formula, space group, system, functional, remark, result, measured
CuRuO₄, Pnc2, -, DFT (r2SCAN), -, hull distance 35 meV per atom; atomisation energy per atom 4.44 eV per atom; DOS(EF) 0.19 per eV per atom; Sommerfeld parameter γ from the bare DOS at EF 2.70 mJ/(mol K²); D_calc 6.34 g cm⁻³, -
Co4PdNi, P3m1, "(11-20) surface, 3.8 Å film", PBEsol+DMFT, -, electronic specific heat coefficient 232.56 mJ/(mol K²), -
YRh₂In₅, Immm, -, DFT (r2SCAN), -, hull distance 114 meV per atom; atomisation energy per atom 3.83 eV per atom; DOS(EF) 0.37 per eV per atom; Sommerfeld parameter γ from the bare DOS at EF 7.04 mJ/(mol K²); D_calc 8.34 g cm⁻³, -
Sr₂AlSnTe₅, Cmc2₁, -, r2SCAN+rVV10, -, hull distance 43 meV per atom; atomisation energy per atom 3.72 eV per atom; DOS(EF) 0.29 per eV per atom; Sommerfeld parameter γ from the bare DOS at EF 6.03 mJ/(mol K²); D_calc 5.37 g cm⁻³; formation energy with SOC -1.084 eV per atom, -
Zr₂FeNiSb₂, R3m, -, DFT (r2SCAN), -, vib. entropy (50 K) 12.0 J/(mol K); vib. entropy (100 K) 52.2 J/(mol K); vib. entropy (200 K) 129.0 J/(mol K); vib. entropy (298 K) 183.0 J/(mol K); vib. entropy (600 K) 283.8 J/(mol K); vib. entropy (1000 K) 359.4 J/(mol K), -
CoHfF₆, R3̄, -, r2SCAN+U, -, vib. entropy (50 K) 20.8 J/(mol K); vib. entropy (100 K) 66.4 J/(mol K); vib. entropy (200 K) 148.8 J/(mol K); vib. entropy (298 K) 212.0 J/(mol K); vib. entropy (600 K) 339.2 J/(mol K); vib. entropy (1000 K) 438.4 J/(mol K), -
Co₈PdS₈, Fm3̄m, -, DFT (r2SCAN), -, hull distance 53 meV per atom; atomisation energy per atom 4.28 eV per atom; DOS(EF) 0.41 per eV per atom; Sommerfeld parameter γ from the bare DOS at EF 16.5 mJ/(mol K²); D_calc 5.66 g cm⁻³, -
Ba₄CuSb₃O₁₂, Im3̄m, -, DFT (r2SCAN), -, constant-volume heat capacity at 50 K 94 J/(mol K); constant-volume heat capacity at 100 K 220 J/(mol K); constant-volume heat capacity at 200 K 356 J/(mol K); constant-volume heat capacity at 298 K 418 J/(mol K); constant-volume heat capacity at 600 K 476 J/(mol K); constant-volume heat capacity at 1000 K 490 J/(mol K), -
Sc₂PtP, Amm2, -, DFT (r2SCAN), -, hull distance 85 meV per atom; atomisation energy per atom 5.70 eV per atom; DOS(EF) 0.35 per eV per atom; Sommerfeld parameter γ from the bare DOS at EF 3.32 mJ/(mol K²); D_calc 7.25 g cm⁻³; formation energy with SOC -1.410 eV per atom, -
Zr₂TiN₄, Pnma, -, "PET-MAD, harmonic, at constant volume, on a structure that the potential relaxed and DFT didn't", -, harmonic phonon heat capacity at 298 K calculated with a machine-learned potential 128.8 J/(mol K), -
Cr2RhPt, I-4m2, -, DFT (r2SCAN), -, hull distance 112 meV per atom; atomisation energy per atom 4.73 eV per atom; DOS(EF) 1.03 per eV per atom; Sommerfeld parameter γ from the bare DOS at EF 9.72 mJ/(mol K²); D_calc 11.88 g cm⁻³; formation energy with SOC -0.201 eV per atom, -
Ti₂VSn, -, "film with its surfaces parallel to the (110) planes, thickness ≈ 12 Å, indices referred to the ordered cell, Si substituted for the outermost Sn", PBEsol+DMFT, -, electronic specific heat coefficient 19.672 mJ/(mol K²), -
Ta₃P₆TeO₂₄, R3, -, DFT (r2SCAN), -, constant-volume heat capacity at 50 K 109 J/(mol K); constant-volume heat capacity at 100 K 245 J/(mol K); constant-volume heat capacity at 200 K 439 J/(mol K); constant-volume heat capacity at 298 K 558 J/(mol K); constant-volume heat capacity at 600 K 734 J/(mol K); constant-volume heat capacity at 1000 K 802 J/(mol K), -
LaMgNi₂P₂, P3̄m1, -, DFT (r2SCAN), -, hull distance 35 meV per atom; atomisation energy per atom 4.58 eV per atom; DOS(EF) 0.48 per eV per atom; Sommerfeld parameter γ from the bare DOS at EF 6.84 mJ/(mol K²); D_calc 5.93 g cm⁻³, -
P4S3, Pnma, -, "r2SCAN+rVV10, harmonic", -, "r2SCAN+rVV10 maximum phonon frequency ω_max 488 cm-1; phonon entropy at 298 K from r²SCAN with van der Waals corrections 195.3 J/(mol K); most negative phonon frequency with r2SCAN+rVV10 (imaginary shown as negative, 0 if no mode is imaginary) 0 cm-1", P4S3 (A): standard entropy 48.6 cal/(mol K) (298 K)
Cu₇O₄(TeO₄)₂(SO₄)₂, P1̄, -, DFT (r2SCAN), -, hull distance 153 meV per atom; atomisation energy per atom 3.88 eV per atom; DOS(EF) 0.19 per eV per atom; Sommerfeld parameter γ from the bare DOS at EF 14.0 mJ/(mol K²); D_calc 4.64 g cm⁻³; formation energy with SOC -0.830 eV per atom, -
Cu3Al, Pmmn, -, DFT (r2SCAN), -, constant-volume heat capacity at 50 K 20.4 J/(mol K); constant-volume heat capacity at 100 K 56.4 J/(mol K); constant-volume heat capacity at 200 K 84.4 J/(mol K); constant-volume heat capacity at 298 K 92.4 J/(mol K); constant-volume heat capacity at 600 K 98.0 J/(mol K); constant-volume heat capacity at 1000 K 99.2 J/(mol K), "Cu3Al (phase not stated): heat capacity 97.24 J/(mol K) (290 to 373 K, mean over 17-100 C)"
Mn₃In₂Cl₈, C2/m, -, r2SCAN+U+rVV10, -, constant-volume heat capacity at 50 K 133 J/(mol K); constant-volume heat capacity at 100 K 233 J/(mol K); constant-volume heat capacity at 200 K 295 J/(mol K); constant-volume heat capacity at 298 K 311 J/(mol K); constant-volume heat capacity at 600 K 321 J/(mol K); constant-volume heat capacity at 1000 K 322 J/(mol K), -
CaCu5-type SrCu₅, P6/mmm, -, DFT (r2SCAN), -, constant-volume heat capacity at 50 K 51.0 J/(mol K); constant-volume heat capacity at 100 K 106.2 J/(mol K); constant-volume heat capacity at 200 K 136.2 J/(mol K); constant-volume heat capacity at 298 K 143.4 J/(mol K); constant-volume heat capacity at 600 K 148.2 J/(mol K); constant-volume heat capacity at 1000 K 148.8 J/(mol K), -
Au₂AgNiIn₂, C2, +2% equibiaxial strain in (010), PBEsol+DMFT, -, electronic specific heat coefficient 7.962 mJ/(mol K²), -
La₂RuP, Amm2, -, DFT (r2SCAN), -, hull distance 118 meV per atom; atomisation energy per atom 5.30 eV per atom; DOS(EF) 0.72 per eV per atom; Sommerfeld parameter γ from the bare DOS at EF 6.84 mJ/(mol K²); D_calc 7.08 g cm⁻³, -
Pr₂SnS₅, Pbam, -, DFT (r2SCAN), -, vib. entropy (50 K) 26.4 J/(mol K); vib. entropy (100 K) 83.2 J/(mol K); vib. entropy (200 K) 183.2 J/(mol K); vib. entropy (298 K) 254.4 J/(mol K); vib. entropy (600 K) 388.0 J/(mol K); vib. entropy (1000 K) 488.8 J/(mol K), -
CoGeF6, R-3, -, r2SCAN+U, -, vib. entropy (50 K) 11.2 J/(mol K); vib. entropy (100 K) 43.2 J/(mol K); vib. entropy (200 K) 112.8 J/(mol K); vib. entropy (298 K) 171.2 J/(mol K); vib. entropy (600 K) 294.4 J/(mol K); vib. entropy (1000 K) 392.0 J/(mol K), -
La₄AsTe₃, Cmmm, -, r2SCAN+rVV10, -, hull distance 3 meV per atom; atomisation energy per atom 5.31 eV per atom; DOS(EF) 0.51 per eV per atom; Sommerfeld parameter γ from the bare DOS at EF 9.60 mJ/(mol K²); D_calc 6.43 g cm⁻³; formation energy with SOC -1.869 eV per atom, -
Co₅Ga₄Al, P4/mmm, -, PBEsol+DMFT, -, electronic specific heat coefficient 14.53 mJ/(mol K²), -
Pt₂PdSn, P4/mmm, -, PBEsol+DMFT, -, electronic specific heat coefficient 1.608 mJ/(mol K²), -
Ca₅Pt₂Ge, I4/mcm, -, DFT (r2SCAN), -, hull distance 10 meV per atom; atomisation energy per atom 4.04 eV per atom; DOS(EF) 0.55 per eV per atom; Sommerfeld parameter γ from the bare DOS at EF 10.32 mJ/(mol K²); D_calc 5.27 g cm⁻³; formation energy with SOC -0.806 eV per atom, -
WRh₈, I4/mmm, -, DFT (r2SCAN), -, hull distance 0.0 meV per atom; atomisation energy per atom 5.87 eV per atom; DOS(EF) 0.96 per eV per atom; Sommerfeld parameter γ from the bare DOS at EF 20.43 mJ/(mol K²); D_calc 13.36 g cm⁻³; formation energy with SOC -0.146 eV per atom, -
Ag₄Au₄In, I4/mmm, -, DFT (r2SCAN), -, hull distance 28 meV per atom; atomisation energy per atom 3.15 eV per atom; DOS(EF) 0.25 per eV per atom; Sommerfeld parameter γ from the bare DOS at EF 5.40 mJ/(mol K²); D_calc 13.82 g cm⁻³; formation energy with SOC -0.090 eV per atom, -
MgZr₂Se₄, P2/m, -, DFT (r2SCAN), -, hull distance 54 meV per atom; atomisation energy per atom 4.82 eV per atom; DOS(EF) 0.41 per eV per atom; Sommerfeld parameter γ from the bare DOS at EF 6.72 mJ/(mol K²); D_calc 5.41 g cm⁻³, -
glassy Si₀.₅₃Ca₀.₄₇O₀.₈₁₃N₀.₄₇₈, -, -, r2SCAN+rVV10, a learned potential made the glass, S_vib at T = 300 K 1.94 k_B per atom; ZPVE 87.3 meV per atom, -
Ti₂Ir₅GaB₂, P4/mbm, -, DFT (r2SCAN), -, hull distance 48 meV per atom; atomisation energy per atom 6.75 eV per atom; DOS(EF) 0.36 per eV per atom; Sommerfeld parameter γ from the bare DOS at EF 8.6 mJ/(mol K²); D_calc 14.82 g cm⁻³; formation energy with SOC -0.703 eV per atom, -